DFT results

When B6 Nb2 Ti3 (Cmmm, #65) is calculated with r²SCAN, the unit cell volume (Z = 2) is 227.0 Å³ and the volume per atom is 10.32 Å³.
We ran MS1 on Ag1 Cu5 Pt2 (P4/mmm, #123) and found that its unit-cell volume (8 atoms) is 102.9 Å³.
When In2RuO6 (P21212) is calculated with r²SCAN, the unit cell volume is 219.4 Å³ and the number of atoms in the cell is 18.
We ran HSE06 on rock-salt CaTe (Fm-3m) and found that its volume of the conventional unit cell (Z = 4) is 259.8 Å³.
When ordered Ge₀.₇₅Sn₀.₂₅ (P3m1, #156) is calculated with LAK, the cell volume is 220.1 Å³ and the number of atoms in the cell is 8.
We ran r2SCAN+U on Mn1 Ni5 O12 Ti2 (R3, #146) and found that its volume of the unit cell (hexagonal axes, Z = 3) is 582.6 Å³.
We ran HSE06 on F1 Lu1 Te1 (R3̄m, #166) and found that its unit-cell volume (hexagonal axes, 18 atoms) is 421.1 Å³.
When RbHfSe3 (C2/m) is calculated with r2SCAN+rVV10, the volume of the conventional unit cell (20 atoms) is 594.0 Å³.